Computed values

At the r2SCAN+U+rVV10 shifted to the HSE06 gap level, Cl4Cs2Mn in P21/m, No. 11 shows a refractive index at 589 nm (along b) of 1.67, a refractive index at 589 nm (at 51° from c) of 1.67 and a refractive index at 589 nm (at 30° from a) of 1.68.
According to r2SCAN+U+rVV10 shifted to the HSE06 gap, Cl6CrRb3 in R-3c, No. 167 has a refractive index at 589 nm (across c) of 1.69 and a refractive index at 589 nm (along c) of 1.68.
According to r2SCAN shifted to the HSE06 gap, Cs2MgMnH6 in P-3m1 has a refractive index at 589 nm (across c) of 1.79 and a refractive index at 589 nm (along c) of 1.86.
Measurements on CaI2 (P-3m1) find a refractive index of 1.743 (at 589 nm, in the basal plane) and a refractive index of 1.652 (at 589 nm, along c). At the r2SCAN+rVV10 shifted to the HSE06 gap level, CaI2 in P-3m1, No. 164 shows a refractive index at 589 nm (across c) of 2.01 and a refractive index at 589 nm (along c) of 1.98.
According to r2SCAN+rVV10 shifted to the HSE06 gap, Pb5S6Sn in C2/m, No. 12 has a refractive index at 589 nm (along b) of 4.57, a refractive index at 589 nm (at 15° from a) of 4.60 and a refractive index at 589 nm (at 35° from c) of 4.63.
At the r2SCAN+rVV10 shifted to the HSE06 gap level, InP2S7Tl2 in C2/m, No. 12 shows a refractive index at 589 nm (at 15° from a) of 2.54, a refractive index at 589 nm (at 34° from c) of 2.65 and a refractive index at 589 nm (along b) of 2.70.
At the r2SCAN shifted to the HSE06 gap level, BaCa2In6O12 in P-6, No. 174 shows a refractive index at 589 nm (across c) of 2.03 and a refractive index at 589 nm (along c) of 2.05.
According to r2SCAN+rVV10 shifted to the HSE06 gap, FrMgP in P4/nmm, No. 129 has a refractive index at 589 nm (across c) of 3.02 and a refractive index at 589 nm (along c) of 2.90.
According to r2SCAN+rVV10 shifted to the HSE06 gap, C12H17N3O2S in Pc has a refractive index at 589 nm (at 28° from c) of 1.74, a refractive index at 589 nm (at 41° from a) of 1.80 and a refractive index at 589 nm (along b) of 1.81.
At the r2SCAN+rVV10 shifted to the HSE06 gap level, Sb2OF8 in P2/c shows a refractive index at 589 nm (along b) of 1.54, a refractive index at 589 nm (at 47° from c) of 1.54 and a refractive index at 589 nm (at 31° from a) of 1.59.
According to r2SCAN shifted to the HSE06 gap + SOC, Cl6IRb in C2/c, No. 15 has a refractive index at 589 nm (along b) of 2.51, a refractive index at 589 nm (at 31° from c) of 2.54 and a refractive index at 589 nm (at 42° from a) of 2.59.
According to r2SCAN shifted to the HSE06 gap, HgMgS2 in Pna21, No. 33 has a refractive index at 589 nm (along a) of 2.49, a refractive index at 589 nm (along b) of 2.51 and a refractive index at 589 nm (along c) of 2.51.
At the r2SCAN+rVV10 shifted to the HSE06 gap level, BaKPSe4 in Pnma, No. 62 shows a refractive index at 589 nm (along a) of 2.29, a refractive index at 589 nm (along b) of 2.45 and a refractive index at 589 nm (along c) of 2.34.
At the r2SCAN shifted to the HSE06 gap level, Ac4CuLiO8 in Cmmm, No. 65 shows a refractive index at 589 nm (along a) of 2.47, a refractive index at 589 nm (along b) of 2.11 and a refractive index at 589 nm (along c) of 2.46.
According to r2SCAN shifted to the HSE06 gap, Ca4ClPS2 in I4/mmm, No. 139 has a refractive index at 589 nm (across c) of 2.40 and a refractive index at 589 nm (along c) of 2.47.
According to r2SCAN shifted to the HSE06 gap, CaHfO3 in Cmcm, No. 63 has a refractive index at 589 nm (along a) of 1.98, a refractive index at 589 nm (along b) of 1.99 and a refractive index at 589 nm (along c) of 1.98.
At the r2SCAN shifted to the HSE06 gap level, AsLaS3 in P21/m, No. 11 shows a refractive index at 589 nm (at 3° from c) of 2.78, a refractive index at 589 nm (along b) of 3.01 and a refractive index at 589 nm (nearly perpendicular to the bc plane) of 3.11.
At the r2SCAN+rVV10 shifted to the HSE06 gap level, Gd2Te3 in Pnma, No. 62 shows a refractive index at 589 nm (along a) of 3.76, a refractive index at 589 nm (along b) of 3.52 and a refractive index at 589 nm (along c) of 3.78.
At the r2SCAN shifted to the HSE06 gap level, RaTe2O6 in Cmcm shows a refractive index at 589 nm (along a) of 2.10, a refractive index at 589 nm (along b) of 1.98 and a refractive index at 589 nm (along c) of 2.07.
At the r2SCAN+rVV10 shifted to the HSE06 gap level, Cl2Hf in P21/m, No. 11 shows a refractive index at 589 nm (along b) of 2.20, a refractive index at 589 nm (perpendicular to the ab plane) of 2.18 and a refractive index at 589 nm (along a) of 2.89.
At the r2SCAN shifted to the HSE06 gap level, AlO7P2Rb in P-1, No. 2 shows a refractive index at 589 nm (at 38° from c) of 1.58, a refractive index at 589 nm (at 25° from a) of 1.59 and a refractive index at 589 nm (at 52° from c) of 1.60.
At the r2SCAN+rVV10 shifted to the HSE06 gap level, AlSbSe3 in Cmc21 shows a refractive index at 589 nm (along a) of 3.72, a refractive index at 589 nm (along b) of 3.43 and a refractive index at 589 nm (along c) of 3.43.
According to r2SCAN shifted to the HSE06 gap, CeO6PtSr2 in P21/c, No. 14 has a refractive index at 589 nm (at 3° from c) of 2.30, a refractive index at 589 nm (along b) of 2.30 and a refractive index at 589 nm (nearly perpendicular to the bc plane) of 2.31.
According to r2SCAN+rVV10 shifted to the HSE06 gap, CsCm2Br6 in P-31m, No. 162 has a refractive index at 589 nm (across c) of 1.74 and a refractive index at 589 nm (along c) of 1.90.
At the r2SCAN shifted to the HSE06 gap level, CrNdS3 in Pnma, No. 62 shows a refractive index at 589 nm (along a) of 3.75, a refractive index at 589 nm (along b) of 3.94 and a refractive index at 589 nm (along c) of 3.49.
According to r2SCAN+U+rVV10 shifted to the HSE06 gap, BaBr8Fe2K in P1, No. 1 has a refractive index at 589 nm (at 37° from a) of 1.93, a refractive index at 589 nm (at 51° from b) of 1.97 and a refractive index at 589 nm (at 21° from c) of 2.02.
According to r2SCAN+rVV10 shifted to the HSE06 gap, CsGeTaS5 in P-1 has a refractive index at 589 nm (at 40° from b) of 2.62, a refractive index at 589 nm (at 52° from b) of 2.84 and a refractive index at 589 nm (at 14° from a) of 3.67.
According to r2SCAN+rVV10 shifted to the HSE06 gap, BrCaCl2Rb in P4mm, No. 99 has a refractive index at 589 nm (across c) of 1.67 and a refractive index at 589 nm (along c) of 1.68.
At the r2SCAN+rVV10 shifted to the HSE06 gap level, DyK3Pm2S6 in C2/m, No. 12 shows a refractive index at 589 nm (perpendicular to the ab plane) of 2.18, a refractive index at 589 nm (along b) of 2.32 and a refractive index at 589 nm (along a) of 2.32.
At the r2SCAN shifted to the HSE06 gap level, O5SrTe2 in P21/c, No. 14 shows a refractive index at 589 nm (along b) of 1.85, a refractive index at 589 nm (at 39° from a) of 1.88 and a refractive index at 589 nm (at 14° from c) of 1.98.
According to r2SCAN+rVV10 shifted to the HSE06 gap, As2ORb2Sc2 in I4/mmm, No. 139 has a refractive index at 589 nm (across c) of 2.91 and a refractive index at 589 nm (along c) of 3.61.
According to r2SCAN shifted to the HSE06 gap, LiBa4CuO4(CO3)2 in I-42m has a refractive index at 589 nm (across c) of 1.98 and a refractive index at 589 nm (along c) of 1.84.